Calculations on ZnSc3N2 (P6_3/mmc) with r²SCAN yield an imaginary part of the interband dielectric function at 0.5 eV of 45, an imaginary part of the interband dielectric function at 0.75 eV of 28, an imaginary part of the interband dielectric function at 1 eV of 26, an imaginary part of the interband dielectric function at 1.25 eV of 12, an imaginary part of the interband dielectric function at 1.5 eV of 11 and an imaginary part of the interband dielectric function at 2 eV of 7.0.

With r²SCAN, we obtain for La3Rh2PdIn3 (P-62m) an imaginary part of the interband dielectric function at 3 eV of 12 and an imaginary part of the interband dielectric function at 5 eV of 7.7.

With r²SCAN, we obtain for ScMnFeC2 (I-4m2) an imaginary part of the interband dielectric function at 0.5 eV of 31, an imaginary part of the interband dielectric function at 0.75 eV of 39, an imaginary part of the interband dielectric function at 1 eV of 37, an imaginary part of the interband dielectric function at 1.25 eV of 26, an imaginary part of the interband dielectric function at 1.5 eV of 22 and an imaginary part of the interband dielectric function at 2 eV of 18.

With r²SCAN, we obtain for Mg3InGa4 (Pmma) an imaginary part of the interband dielectric function at 0.5 eV of 227, an imaginary part of the interband dielectric function at 0.75 eV of 105, an imaginary part of the interband dielectric function at 1 eV of 57, an imaginary part of the interband dielectric function at 1.25 eV of 37, an imaginary part of the interband dielectric function at 1.5 eV of 30 and an imaginary part of the interband dielectric function at 2 eV of 20.

Calculations on ScCu2Au (I4/mmm) with r²SCAN yield an imaginary part of the interband dielectric function at 0.5 eV of 26, an imaginary part of the interband dielectric function at 0.75 eV of 25, an imaginary part of the interband dielectric function at 1 eV of 19, an imaginary part of the interband dielectric function at 1.25 eV of 21, an imaginary part of the interband dielectric function at 1.5 eV of 20 and an imaginary part of the interband dielectric function at 2 eV of 12.

Calculations on Y2Mg2Cu15 (R-3m) with r²SCAN yield an imaginary part of the interband dielectric function at 0.5 eV of 124, an imaginary part of the interband dielectric function at 0.75 eV of 62, an imaginary part of the interband dielectric function at 1 eV of 29, an imaginary part of the interband dielectric function at 1.25 eV of 19, an imaginary part of the interband dielectric function at 1.5 eV of 12 and an imaginary part of the interband dielectric function at 2 eV of 10.

With r²SCAN, we obtain for Zr3Rh2Zn (P4/mmm) an imaginary part of the interband dielectric function at 0.5 eV of 55, an imaginary part of the interband dielectric function at 0.75 eV of 57, an imaginary part of the interband dielectric function at 1 eV of 42, an imaginary part of the interband dielectric function at 1.25 eV of 34, an imaginary part of the interband dielectric function at 1.5 eV of 27 and an imaginary part of the interband dielectric function at 2 eV of 19.

Calculations on Y4Zn2InAl (R-3m) with r²SCAN yield an imaginary part of the interband dielectric function at 0.5 eV of 29, an imaginary part of the interband dielectric function at 0.75 eV of 14, an imaginary part of the interband dielectric function at 1 eV of 15, an imaginary part of the interband dielectric function at 1.25 eV of 30, an imaginary part of the interband dielectric function at 1.5 eV of 31 and an imaginary part of the interband dielectric function at 2 eV of 24.

Calculations on Mg2AgAu4Sn (R-3m) with r²SCAN yield an imaginary part of the interband dielectric function at 0.5 eV of 69, an imaginary part of the interband dielectric function at 0.75 eV of 52, an imaginary part of the interband dielectric function at 1 eV of 38, an imaginary part of the interband dielectric function at 1.25 eV of 37, an imaginary part of the interband dielectric function at 1.5 eV of 32 and an imaginary part of the interband dielectric function at 2 eV of 23.

Calculations on CoPd2Te6 (P-31m) with r²SCAN+rVV10 yield an imaginary part of the interband dielectric function at 3 eV of 10 and an imaginary part of the interband dielectric function at 5 eV of 4.1.

Calculations on Ta6Nb5Sb (Immm) with r²SCAN yield an imaginary part of the interband dielectric function at 3 eV of 17 and an imaginary part of the interband dielectric function at 5 eV of 17.

With r²SCAN, we obtain for Ti2MoRh (P4/mmm) an imaginary part of the interband dielectric function at 3 eV of 19 and an imaginary part of the interband dielectric function at 5 eV of 12.

With r²SCAN, we obtain for Mg3Rh3Bi (R-3m) an imaginary part of the interband dielectric function at 3 eV of 7.2 and an imaginary part of the interband dielectric function at 5 eV of 7.5.

Calculations on Ba2AgTl3 (Cm) with r²SCAN yield an imaginary part of the interband dielectric function at 0.5 eV of 41, an imaginary part of the interband dielectric function at 0.75 eV of 35, an imaginary part of the interband dielectric function at 1 eV of 33, an imaginary part of the interband dielectric function at 1.25 eV of 29, an imaginary part of the interband dielectric function at 1.5 eV of 27 and an imaginary part of the interband dielectric function at 2 eV of 19.

Calculations on LaPtGa2 (Cmcm) with r²SCAN yield an imaginary part of the interband dielectric function at 3 eV of 13 and an imaginary part of the interband dielectric function at 5 eV of 9.1.

With r²SCAN, we obtain for B2 TbMg an imaginary part of the interband dielectric function at 3 eV of 9.3 and an imaginary part of the interband dielectric function at 5 eV of 4.7.

Calculations on PtCu2Zn (I-4m2) with r²SCAN yield an imaginary part of the interband dielectric function at 0.5 eV of 31, an imaginary part of the interband dielectric function at 0.75 eV of 22, an imaginary part of the interband dielectric function at 1 eV of 28, an imaginary part of the interband dielectric function at 1.25 eV of 20, an imaginary part of the interband dielectric function at 1.5 eV of 19 and an imaginary part of the interband dielectric function at 2 eV of 17.

Calculations on Sr2Ag4Zn3 (Fmmm) with r²SCAN yield an imaginary part of the interband dielectric function at 3 eV of 4.8 and an imaginary part of the interband dielectric function at 5 eV of 4.3.

With r²SCAN, we obtain for Ba2LuO4 (I4/mmm) an imaginary part of the interband dielectric function at 3 eV of 0.05 and an imaginary part of the interband dielectric function at 5 eV of 0.18.

With r²SCAN, we obtain for YFe2Co2 (I4/mmm) an imaginary part of the interband dielectric function at 0.5 eV of 39, an imaginary part of the interband dielectric function at 0.75 eV of 42, an imaginary part of the interband dielectric function at 1 eV of 29, an imaginary part of the interband dielectric function at 1.25 eV of 24, an imaginary part of the interband dielectric function at 1.5 eV of 23 and an imaginary part of the interband dielectric function at 2 eV of 25.

With r²SCAN, we obtain for WFeCo2 (Fm-3m) an imaginary part of the interband dielectric function at 0.5 eV of 24, an imaginary part of the interband dielectric function at 0.75 eV of 26, an imaginary part of the interband dielectric function at 1 eV of 18, an imaginary part of the interband dielectric function at 1.25 eV of 20, an imaginary part of the interband dielectric function at 1.5 eV of 23 and an imaginary part of the interband dielectric function at 2 eV of 28.

With r²SCAN, we obtain for Ti4Ru5In (P4/mmm) an imaginary part of the interband dielectric function at 0.5 eV of 21, an imaginary part of the interband dielectric function at 0.75 eV of 8.9, an imaginary part of the interband dielectric function at 1 eV of 6.9, an imaginary part of the interband dielectric function at 1.25 eV of 14, an imaginary part of the interband dielectric function at 1.5 eV of 26 and an imaginary part of the interband dielectric function at 2 eV of 35.

Calculations on Ba2Pd2Ag (C2/c) with r²SCAN yield an imaginary part of the interband dielectric function at 3 eV of 9.8 and an imaginary part of the interband dielectric function at 5 eV of 4.6.

Calculations on NiRh2Pd2 (P-3m1) with r²SCAN yield an imaginary part of the interband dielectric function at 0.5 eV of 127, an imaginary part of the interband dielectric function at 0.75 eV of 74, an imaginary part of the interband dielectric function at 1 eV of 55, an imaginary part of the interband dielectric function at 1.25 eV of 44, an imaginary part of the interband dielectric function at 1.5 eV of 40 and an imaginary part of the interband dielectric function at 2 eV of 31.

Calculations on TaVMoFe (F-43m) with r²SCAN yield an imaginary part of the interband dielectric function at 0.5 eV of 60, an imaginary part of the interband dielectric function at 0.75 eV of 57, an imaginary part of the interband dielectric function at 1 eV of 57, an imaginary part of the interband dielectric function at 1.25 eV of 46, an imaginary part of the interband dielectric function at 1.5 eV of 34 and an imaginary part of the interband dielectric function at 2 eV of 29.

Calculations on Pd15CuIn4 (P4/mmm) with r²SCAN yield an imaginary part of the interband dielectric function at 0.5 eV of 121, an imaginary part of the interband dielectric function at 0.75 eV of 61, an imaginary part of the interband dielectric function at 1 eV of 30, an imaginary part of the interband dielectric function at 1.25 eV of 24, an imaginary part of the interband dielectric function at 1.5 eV of 23 and an imaginary part of the interband dielectric function at 2 eV of 22.

Calculations on NiRh3Zn4 (P4/mmm) with r²SCAN yield an imaginary part of the interband dielectric function at 0.5 eV of 57, an imaginary part of the interband dielectric function at 0.75 eV of 29, an imaginary part of the interband dielectric function at 1 eV of 21, an imaginary part of the interband dielectric function at 1.25 eV of 17, an imaginary part of the interband dielectric function at 1.5 eV of 15 and an imaginary part of the interband dielectric function at 2 eV of 15.

With r²SCAN, we obtain for CuAg2Au2Zn (Pmc2_1) an imaginary part of the interband dielectric function at 3 eV of 6.1 and an imaginary part of the interband dielectric function at 5 eV of 4.4.

With r²SCAN, we obtain for Hf2Zn2In (P4/mbm) an imaginary part of the interband dielectric function at 3 eV of 17 and an imaginary part of the interband dielectric function at 5 eV of 9.0.

With r²SCAN, we obtain for Cu3Au3Al2 (Pmmm) an imaginary part of the interband dielectric function at 3 eV of 9.8 and an imaginary part of the interband dielectric function at 5 eV of 5.4.

Calculations on La3O4Te (P4/mmm) with r²SCAN yield an imaginary part of the interband dielectric function at 3 eV of 0.01 and an imaginary part of the interband dielectric function at 5 eV of 3.3.

Calculations on CaCo2Ga2 (I4/mmm) with r²SCAN yield an imaginary part of the interband dielectric function at 3 eV of 9.6 and an imaginary part of the interband dielectric function at 5 eV of 5.3.